Simulation summary

Formula & Symmetry & Case & Theory & Result & experiment \\
\hline
AlGaF₆ & R-3 & - & DFT (PBEsol) & average electronic part of the relative permittivity 2.147; coefficient of linear expansion at 300 K averaged over the three principal axes 20.16 ppm/K; α_⊥c(300 K) 29.60 ppm/K; overall Grueneisen parameter (T = 300 K) 0.696; C_p at 300 K 159.04 J/(mol K); entropy at 298.15 K 154.80 J/(mol K) & - \\
CuScTeSe & P2₁/m & temperature: 300 & self-consistent phonons (a learned potential corrected by PBEsol, on DFT's structure as the potential relaxed it when warm) & S_vib(300 K) from SCPH with a PBEsol-corrected MLIP 148.4 J/(mol K); temperature above which SCPH gives no imaginary phonon modes (PBEsol-corrected potential) 0.0 K; σ^A (300 K, no ZPM, SCPH, PBEsol-corrected MLIP) 0.28 & - \\
SnSiC2 & P-4m2 & - & DFT (PBEsol) & coefficient of linear expansion at 300 K averaged over the three principal axes 3.287 ppm/K; overall Grueneisen parameter (T = 300 K) 0.820; C_p at 300 K 65.40 J/(mol K); entropy at 298.15 K 56.96 J/(mol K) & - \\
cubic TaC & - & under an applied pressure of 8 GPa & DFT (PBEsol) & coefficient of linear expansion at 300 K averaged over the three principal axes 4.619 ppm/K; overall Grueneisen parameter (T = 300 K) 1.872; C_p at 300 K 36.56 J/(mol K); entropy at 298.15 K 39.90 J/(mol K) & TaC (Fm-3m) at ambient pressure: heat capacity = 8.79 cal/(mol K) (298 K), standard entropy = 10.1 cal/(mol K) (298 K, S298 - S0, without zero-point entropy); TaC (NaCl type, Fm-3m) at ambient pressure: linear thermal expansion coefficient = 6.6 10⁻⁶/K \\
inverse perovskite Ba₃PbO & - & - & DFT (PBEsol) & lowest zone-center optical phonon frequency (negative if imaginary) 40.79 1/cm; coefficient of linear expansion at 300 K averaged over the three principal axes 15.85 ppm/K; overall Grueneisen parameter (T = 300 K) 1.506; C_p at 300 K 123.85 J/(mol K); entropy at 298.15 K 246.40 J/(mol K) & - \\
MnV₂O₇ & P6₃/m & - & r²SCAN+U, quasi-harmonic to first order, at constant pressure & C_P (r²SCAN+U, T = 300 K) 177 J/(mol K) & - \\
CsK2Cd3P3 & P-62m & element: K & PBEsol, harmonic & ratio of upper to lower edge frequency of the lowest phonon band gap (PBEsol, 1 if no gap) 1.86; zero-point vibrational energy calculated with PBEsol 24.5 meV atom⁻¹; PBEsol vibrational entropy S_vib at 298 K 381.6 J/(mol K); constant-volume heat capacity at 298 K (PBEsol, harmonic approximation) 214.2 J/(mol K); K-projected mean phonon frequency from PBEsol 89 1/cm; K RMS thermal displacement per Cartesian direction at 298 K from PBEsol 0.171 Å & - \\
Hf₄CN₃ & Pm-3m & - & DFT (PBEsol) & coefficient of linear expansion at 300 K averaged over the three principal axes 5.822 ppm/K; overall Grueneisen parameter (T = 300 K) 1.766; C_p at 300 K 157.52 J/(mol K); entropy at 298.15 K 167.68 J/(mol K) & - \\
TiCuAl & I4mm & - & PET-OMAD-S (machine-learned potential) & lowest zone-center optical phonon frequency (negative if imaginary) 179.5 1/cm; coefficient of linear expansion at 300 K averaged over the three principal axes 12.90 ppm/K; overall Grueneisen parameter (T = 300 K) 1.714; C_p at 300 K 69.60 J/(mol K); entropy at 298.15 K 83.94 J/(mol K) & - \\
Ag6ZnGa & Fm-3m & - & PBEsol, quasi-harmonic to first order, at constant pressure & C_p at 300 K (PBEsol) 205.6 J/(mol K) & - \\
Li₅VOF₅ & P4/mmm & - & harmonic phonons (r²SCAN+U, with PBEsol+U's Born charges) & ω_upper/ω_lower of the lowest-lying phonon gap (r2SCAN+U, 1 if none) 1; zero-point energy (r2SCAN+U) 58.4 meV atom⁻¹; lattice vibrational entropy at 298 K from r²SCAN+U harmonic phonons 230 J/(mol K); C_V at 298 K (harmonic, r²SCAN+U) 245 J/(mol K) & - \\
SrZn2As2 & P-3m1 & element: Sr & r²SCAN, harmonic, at constant volume & r2SCAN harmonic phonon heat capacity at 298 K 119.5 J/(mol K) & - \\